Computed values

Pt$_7$CuBi$_2$Sb$_2$ in I4/mmm, tetragonal was studied in r²SCAN, where its mean Bader basin volume (Pt) equals 20.2 Å³, its mean Bader basin volume (Cu) equals 10.3 Å³, its mean Bader basin volume (Bi) equals 24.2 Å³ and its mean Bader basin volume (Sb) equals 23.6 Å³.
Within r²SCAN, HoNi5Ge3 in Pnma is found to have a mean Bader basin volume (Ho) of 15.0 Å³, a mean Bader basin volume (Ni) of 12.4 Å³ and a mean Bader basin volume (Ge) of 15.0 Å³.
Within r²SCAN+rVV10, Pb$_3$P$_2$S$_8$ in P2$_1$3, cubic is found to have a mean Bader basin volume (Pb) of 25.2 Å³, a mean Bader basin volume (P) of 10.1 Å³ and a mean Bader basin volume (S) of 28.0 Å³.
Sr$_2$AuP$_2$ in C2/m, monoclinic was studied in r²SCAN+rVV10, where its mean Bader basin volume (Sr) equals 19.0 Å³, its mean Bader basin volume (Au) equals 26.2 Å³ and its mean Bader basin volume (P) equals 28.6 Å³.
Within r²SCAN+rVV10, RbKSiS$_3$ in C2/m, monoclinic is found to have a mean Bader basin volume (Rb) of 28.5 Å³, a mean Bader basin volume (K) of 21.5 Å³, a mean Bader basin volume (Si) of 6.0 Å³ and a mean Bader basin volume (S) of 36.7 Å³.
BaCu2Te2Se6 in P-1 was studied in r²SCAN+rVV10, where its mean Bader basin volume (Ba) equals 28.1 Å³, its mean Bader basin volume (Cu) equals 13.4 Å³, its mean Bader basin volume (Te) equals 30.0 Å³ and its mean Bader basin volume (Se) equals 30.7 Å³.
Within r²SCAN, ordered ScTiGe$_{0.5}$Si$_{0.5}$ in P4mm, tetragonal is found to have a mean Bader basin volume (Sc) of 12.2 Å³, a mean Bader basin volume (Ti) of 13.6 Å³, a mean Bader basin volume (Ge) of 29.4 Å³ and a mean Bader basin volume (Si) of 29.4 Å³.
Within r²SCAN, UIrAl in P-62m, hexagonal is found to have a mean Bader basin volume (U) of 19.8 Å³, a mean Bader basin volume (Ir) of 28.8 Å³ and a mean Bader basin volume (Al) of 8.3 Å³.
Ca2Ir2In3Ga in Cm was studied in r²SCAN, where its mean Bader basin volume (Ca) equals 14.0 Å³, its mean Bader basin volume (Ir) equals 27.3 Å³, its mean Bader basin volume (In) equals 23.7 Å³ and its mean Bader basin volume (Ga) equals 18.7 Å³.
Within r²SCAN, Sc$_2$SnC in P6$_3$/mmc, hexagonal is found to have a mean Bader basin volume (Sc) of 10.9 Å³, a mean Bader basin volume (Sn) of 33.0 Å³ and a mean Bader basin volume (C) of 18.2 Å³.
Within r²SCAN, LaPdGa2 in R-3m is found to have a mean Bader basin volume (La) of 24.0 Å³, a mean Bader basin volume (Pd) of 22.7 Å³ and a mean Bader basin volume (Ga) of 19.5 Å³.
Within r²SCAN, Cr$_2$MnFeN in P4/mmm, tetragonal is found to have a mean Bader basin volume (Cr) of 11.4 Å³, a mean Bader basin volume (Mn) of 14.0 Å³, a mean Bader basin volume (Fe) of 12.2 Å³ and a mean Bader basin volume (N) of 8.9 Å³.
Within r²SCAN+rVV10, In3AsSe6 in P-1 is found to have a mean Bader basin volume (In) of 18.6 Å³, a mean Bader basin volume (As) of 18.8 Å³ and a mean Bader basin volume (Se) of 32.9 Å³.
Within r²SCAN, Cr$_2$IrB$_2$ in Immm, orthorhombic is found to have a mean Bader basin volume (Cr) of 9.4 Å³, a mean Bader basin volume (Ir) of 17.3 Å³ and a mean Bader basin volume (B) of 8.4 Å³.
V$_5$Mo$_2$Al in I4/mmm, tetragonal was studied in r²SCAN, where its mean Bader basin volume (V) equals 12.0 Å³, its mean Bader basin volume (Mo) equals 18.9 Å³ and its mean Bader basin volume (Al) equals 13.9 Å³.
RbIrTe$_2$ in R-3m, rhombohedral was studied in r²SCAN+rVV10, where its mean Bader basin volume (Rb) equals 28.6 Å³, its mean Bader basin volume (Ir) equals 21.3 Å³ and its mean Bader basin volume (Te) equals 32.9 Å³.
Zr$_3$Rh$_2$PtZn$_3$ in P-62m, hexagonal was studied in r²SCAN, where its mean Bader basin volume (Zr) equals 14.1 Å³, its mean Bader basin volume (Rh) equals 22.3 Å³, its mean Bader basin volume (Pt) equals 22.5 Å³ and its mean Bader basin volume (Zn) equals 14.5 Å³.
Gd2Mo2O7 in I41/a was studied in r²SCAN+U, where its mean Bader basin volume (Gd) equals 14.2 Å³, its mean Bader basin volume (Mo) equals 10.9 Å³ and its mean Bader basin volume (O) equals 12.8 Å³.
Within r²SCAN+rVV10, C$_{10}$H$_{18}$N$_2$O$_6$ in P2$_1$, monoclinic is found to have a mean Bader basin volume (C) of 7.8 Å³, a mean Bader basin volume (H) of 4.6 Å³, a mean Bader basin volume (O) of 17.2 Å³ and a mean Bader basin volume (N) of 13.1 Å³.
Within r²SCAN, Sc$_3$ZnN in Cmcm, orthorhombic is found to have a mean Bader basin volume (Sc) of 12.9 Å³, a mean Bader basin volume (Zn) of 30.8 Å³ and a mean Bader basin volume (N) of 15.1 Å³.
Within r²SCAN+rVV10, MnSb$_2$S$_4$ in C2/m, monoclinic is found to have a mean Bader basin volume (Mn) of 11.3 Å³, a mean Bader basin volume (Sb) of 23.8 Å³ and a mean Bader basin volume (S) of 27.6 Å³.
Sr$_2$CuZn$_3$Ge$_4$ in P-4m2, tetragonal was studied in r²SCAN, where its mean Bader basin volume (Sr) equals 18.6 Å³, its mean Bader basin volume (Cu) equals 16.3 Å³, its mean Bader basin volume (Zn) equals 16.6 Å³ and its mean Bader basin volume (Ge) equals 23.5 Å³.
Ag$_2$TiSiO$_5$ in P4/nmm, tetragonal was studied in r²SCAN, where its mean Bader basin volume (Ag) equals 18.1 Å³, its mean Bader basin volume (Ti) equals 7.7 Å³, its mean Bader basin volume (Si) equals 2.8 Å³ and its mean Bader basin volume (O) equals 13.6 Å³.
LaPdAs in P-6m2, hexagonal was studied in r²SCAN, where its mean Bader basin volume (La) equals 21.6 Å³, its mean Bader basin volume (Pd) equals 22.1 Å³ and its mean Bader basin volume (As) equals 23.9 Å³.
CsS$_2$AtO$_8$ in C2/m, monoclinic was studied in r²SCAN, where its mean Bader basin volume (Cs) equals 35.9 Å³, its mean Bader basin volume (S) equals 3.8 Å³, its mean Bader basin volume (At) equals 28.8 Å³ and its mean Bader basin volume (O) equals 17.4 Å³.
Ba$_2$AgAu$_3$ in Fmmm, orthorhombic was studied in r²SCAN, where its mean Bader basin volume (Ba) equals 26.9 Å³, its mean Bader basin volume (Ag) equals 26.3 Å³ and its mean Bader basin volume (Au) equals 30.6 Å³.
Y$_2$Pt$_4$CuAs$_3$ in P-4m2, tetragonal was studied in r²SCAN, where its mean Bader basin volume (Y) equals 15.7 Å³, its mean Bader basin volume (Pt) equals 21.8 Å³, its mean Bader basin volume (Cu) equals 13.0 Å³ and its mean Bader basin volume (As) equals 17.2 Å³.
Within r²SCAN, Ba$_2$Ag$_3$Ga in Imm2, orthorhombic is found to have a mean Bader basin volume (Ba) of 29.3 Å³, a mean Bader basin volume (Ag) of 30.3 Å³ and a mean Bader basin volume (Ga) of 28.6 Å³.
Within r²SCAN, Cu$_3$NbSe$_2$S$_2$ in Cmm2, orthorhombic is found to have a mean Bader basin volume (Cu) of 14.6 Å³, a mean Bader basin volume (Nb) of 13.3 Å³, a mean Bader basin volume (Se) of 30.8 Å³ and a mean Bader basin volume (S) of 27.2 Å³.
CuNi$_2$(PO$_4$)$_2$ in P-1, triclinic was studied in r²SCAN+U, where its mean Bader basin volume (Cu) equals 11.1 Å³, its mean Bader basin volume (Ni) equals 9.8 Å³, its mean Bader basin volume (P) equals 2.7 Å³ and its mean Bader basin volume (O) equals 13.3 Å³.
C$_{28}$H$_{40}$NiO$_2$P$_2$ in P-1, triclinic was studied in r²SCAN+rVV10, where its mean Bader basin volume (Ni) equals 13.9 Å³, its mean Bader basin volume (H) equals 7.1 Å³, its mean Bader basin volume (C) equals 10.7 Å³, its mean Bader basin volume (P) equals 9.9 Å³ and its mean Bader basin volume (O) equals 16.0 Å³.
Within r²SCAN, full-Heusler Co$_2$MnGe is found to have a mean Bader basin volume (Co) of 11.4 Å³, a mean Bader basin volume (Mn) of 9.9 Å³ and a mean Bader basin volume (Ge) of 13.2 Å³.